Q: What does r2SCAN+SOC give for MnAu2(CN)8·8H2O (P-1, No. 2)?
A: The magnetic anisotropy constant K is 0.0043 MJ/m³, the magnetocrystalline anisotropy (MCA) is 0.014 meV per magnetic atom and the spin contribution to the magnetization is 0.11 T.

Task: estimate the r2SCAN+rVV10 result for C13H19NO6 (P21).
Answer: distance to the convex hull 204 meV atom⁻¹, cohesive energy of the solid 4.63 eV atom⁻¹ and theoretical density 1.38 g/cm^3

Task: estimate the PET-OMat-S (machine-learned potential) result for Zr5Mo2 (I4/mmm, No. 139).
Answer: lowest ω_opt(Γ) (< 0 if imaginary) 57.58 cm-1

Q: What does r2SCAN+rVV10 shifted to the HSE06 gap give for Ba3InP3 (Pnma, No. 62)?
A: The calculated onset energy in excess of the band gap Eg is 0.34 eV, the threshold energy for direct absorption of 10 per micrometer is 2.39 eV, the α_dir(589 nm) is 7.4 per μm and the ideal solar conversion efficiency of a 0.5 micron thick PV cell without phonon-assisted absorption is 22.8 %.

Q: What does r2SCAN+rVV10 give for RbOsCl6 (R-3m)?
A: The distance to the convex hull is 24 meV atom⁻¹, the cohesive energy of the solid is 3.31 eV atom⁻¹, the theoretical density is 3.79 g/cm^3 and the ΔHf (incl. SOC) is -1.150 eV atom⁻¹.

Task: estimate the r2SCAN+U result for Ba3V4O13 (C2/c, No. 15).
Answer: bulk modulus B 45 GPa

Task: estimate the r2SCAN+U result for Li5Ni2Sc2RuO10 (C2, No. 5).
Answer: total magnetic moment per atom 0.00 μB per atom

Task: estimate the r²SCAN result for MgCo6P4 (P-6m2, No. 187).
Answer: 400–700 nm absorption cross section per volume of a sphere in water in the small-particle limit 14 μm²/μm³ and 700–1350 nm absorption cross section per volume of a sphere in water in the small-particle limit 4.7 μm²/μm³

Task: estimate the r2SCAN+rVV10 result for TiP2S6 (R3, No. 146).
Answer: zz component of the Ti electric-field-gradient tensor in its principal axis system -2.36 ×10²¹ V/m², Ti quadrupolar asymmetry parameter ηQ 0.00, modulus of the titanium nuclear quadrupole coupling e²Qq/h 14.1 MHz and highest zero-field quadrupole resonance frequency of the Ti nuclei 3.02 MHz

Q: What does r2SCAN+rVV10 give for PtO2(NO2)(NO3) (P42, No. 77)?
A: The theoretical density is 4.24 g/cm^3, the formation energy with respect to competing phases is 67 meV atom⁻¹ and the cohesive energy of the solid is 3.85 eV atom⁻¹.

Task: estimate the r2SCAN with HSE06 band edges result for a vacant Br site in Y3O4Br (Cmcm, No. 63) (in the growth that favours it most).
Answer: formation energy (charge +1, Fermi level at VBM) -3.15 eV, formation energy (charge 0, Fermi level at VBM) 1.01 eV, formation energy (charge -1, Fermi level at VBM) 5.91 eV, formation energy (charge -2, Fermi level at VBM) 11.75 eV and formation energy (charge -3, Fermi level at VBM) 18.11 eV

Task: estimate the r2SCAN+rVV10 result for PuBr3-type DyCl3 (001) on top of tetragonal CsN3 (112).
Answer: separation work 0.30 J m⁻², shortest interatomic distance across the interface 2.34 Å and interfacial dipole energy 1.49 eV

Task: estimate the r²SCAN result for LaAg6Zn2 (P4/mmm, No. 123).
Answer: 400–700 nm absorption cross section per volume of a sphere in water in the small-particle limit 27 μm²/μm³ and 700–1350 nm absorption cross section per volume of a sphere in water in the small-particle limit 2.5 μm²/μm³

Q: What does r2SCAN+SOC give for conduction electrons in AsSeS (P21, No. 4) (remark: The undoped crystal's own electrons and holes change the coefficient by 10 μV/K or more up to 10¹⁸ per cm³ at 900 K, and the second set's often at heavier doping and lower temperature too. Those values hang on the gap, and on giving electrons and holes the same relaxation time. r2SCAN usually makes a gap too narrow. HSE06 gives these bands a gap of 1.90 eV)?
A: The Seebeck coefficient (1e+18 cm⁻³ doping, 300 K) is -583 μV K⁻¹, the Seebeck coefficient (1e+19 cm⁻³ doping, 300 K) is -386 μV K⁻¹, the Seebeck coefficient (1e+20 cm⁻³ doping, 300 K) is -198 μV K⁻¹ and the Seebeck coefficient (1e+21 cm⁻³ doping, 300 K) is -54 μV K⁻¹.

Task: estimate the GGA-PBEsol result for Fr2NaScBr2Cl4 (I4/mmm, No. 139) (on the lattice of Fr2AgScBr2Cl4).
Answer: lowest ω_opt(Γ) (< 0 if imaginary) 25.43 cm-1, ε∞ (isotropic average) 3.306, orientationally averaged refractive index in the long-wavelength limit 1.818 and birefringence (ne − no) 0.019

Task: estimate the r2SCAN+rVV10 with HSE06 band edges result for Gd on W's site in WMoSe4 (P-6m2) (remark: further charges may be stable).
Answer: unpaired electron count excluding 4f shells at charge -1 2